Calculated properties

| Formula | Space group | Method | Remark | Result |
|---|---|---|---|---|
| Ni3CuIn2 | P-6m2 | DFT-LDA | - | unit-cell volume 80.07 Å³; number of formula units Z 1 |
| alpha-ferric oxide | R$\bar{3}$c | rigid-ion Morse (force field) | - | volume of the conventional unit cell (hexagonal axes, Z = 6) 285.1 Å³ |
| Hf2Sn2PtS10 | P3m1 | rev-vdW-DF2 | - | unit cell volume (15 atoms) 326.9 Å³ |
| V$_{8}$In | C2/m | r2SCAN meta-GGA | - | unit cell volume 256.4 Å³; number of formula units Z 2; volume per atom 14.24 Å³ |
| FrAgS | Cmcm | r2SCAN meta-GGA | - | cell volume V 464.9 Å³; number of formula units Z 4; volume per atom 38.74 Å³ |
| γ-titanium aluminide | P4/mmm | GGA-PBE | - | unit cell volume (2 atoms) 32.47 Å³ |
| BaAuSn$_{2}$Ge | I4mm | vdW-DF3-opt2 | - | conventional cell volume (Z = 2) 264.1 Å³ |
| Al$_{3}$InAs$_{4}$ | P$\bar{4}$3m | r2SCAN+D4 | - | unit-cell volume 191.2 Å³; number of atoms in the cell 8; volume per atom 23.90 Å³ |
| MnRhAs | P$\bar{6}$2m | GGA-PBEsol | - | unit cell volume 127.3 Å³; number of atoms in the cell 9 |
| Tl2GeO3 | P212121 | r2SCAN meta-GGA | - | cell volume 464.9 Å³; number of formula units Z 4 |
| HfSnS4 | P3m1 | PET-OMat-S+D3(BJ) (machine-learned potential) | - | unit-cell volume (6 atoms) 133.4 Å³ |
| K$_{3}$Ta$_{2}$AsSe$_{11}$ | Cc | BLYP | it relaxed far from the starting structure | cell volume 2294 Å³; number of atoms in the cell 68 |
| CSi$_{3}$ | P$\bar{6}$m2 | MEAM (force field) | - | unit cell volume (Z = 2) 120.7 Å³ |
| Nb$_{3}$WFe$_{2}$ | P4/mmm | MACE-MPA-0 (machine-learned potential) | - | cell volume 93.14 Å³; number of formula units Z 1 |
| SrCo2P2 | I4/mmm | GGA-PBEsol | - | unit cell volume (10 atoms) 158.8 Å³ |
| VGe$_{2}$ (vanadium digermanide) | I4/mmm | SevenNet-0 (machine-learned potential) | - | unit cell volume 88.72 Å³; number of atoms in the cell 6 |